Computed values

Compound; Space group; System; Method; Bulk modulus B [GPa]; measured
zinc-blende HgSe; F-43m; -; PBEsol; 52; bulk modulus = 51.7 GPa (zincblende)
Sc₂TeSe₂; Fddd, orthorhombic; -; r2SCAN+rVV10; 51; -
Pd₃LaSe₄; Pm3̄n, cubic; -; r2SCAN; 92; -
V₃Bi₂Cs₃O₁₂; P6₃, hexagonal; -; r2SCAN; 22; -
IrCo₃Zn₂S₈; R3̄m, rhombohedral; -; r2SCAN; 118; -
Zr₂BS; P6₃/mmc, hexagonal; -; r2SCAN; 148; -
Rh₃Se₈; R3̄, rhombohedral; -; r2SCAN; 88; -
PdGa3; Cmcm; -; r2SCAN; 100; -
Cd₄Y₂Mg; C2/m, monoclinic; -; PET-MAD-S 1.6 (machine-learned potential); 56; -
TiNiTeO₆; R3, rhombohedral; -; r2SCAN+U; 149; -
SnSc₂C MAX phase; -; -; r2SCAN; 101; -
Ba₂O₃; P4/nmm, tetragonal; -; r2SCAN; 69; -
V₃MgO₈; C2/c, monoclinic; -; r2SCAN+U; 107; -
La6GeTe7; R3; -; r2SCAN+rVV10; 55; -
BaGeP; P6̄m2, hexagonal; -; PET-MAD-S 1.6 (machine-learned potential); 48; -
Sc3Se4; Cmmm; -; r2SCAN; 66; -
BiLaS₃; P2₁/m, monoclinic; -; r2SCAN+rVV10; 65; -
GaAu₆Sr₂Si; R3̄m, rhombohedral; -; r2SCAN; 83; -
wurtzite CdS; P63mc; -; HSEsol; 65; bulk modulus = 62 GPa (wurtzite, 298 K)
SnCuAs₂; I4̄2d, tetragonal; -; r2SCAN; 68; -
La₂CaO; R3̄m, rhombohedral; NM calculation; r2SCAN; 38; -
Hf2RuAl3; P63/mmc; -; PBEsol; 153; -
ordered In₀.₂Al₀.₈P; Imm2, orthorhombic; -; GFN1-xTB (tight binding); 69; -
Sr2In2Sn3; C2/m; -; r2SCAN; 40; -
rock-salt ScP; Fm-3m; -; PBEsol; 105; -
CoK₆Se₄; P6₃mc, hexagonal; -; r2SCAN+rVV10; 23; -
Cs₂W₃O₁₂Te; P6₃, hexagonal; -; HSE06+D3; 61; -
CdZn4Te5; P3m1; -; r2SCAN+rVV10; 49; -
Ru₂Ba₂As₂N; C2/m, monoclinic; -; r2SCAN; 74; -
berlinite (aluminum phosphate); -; -; r2SCAN; 33; bulk modulus = 36 GPa (berlinite, single crystal, isothermal, pressure derivative assumed 4, static compression)
Co₇Cr; P6̄m2, hexagonal; -; r2SCAN; 199; -
ferric arsenate; C222₁, orthorhombic; -; r2SCAN+U+rVV10; 14; -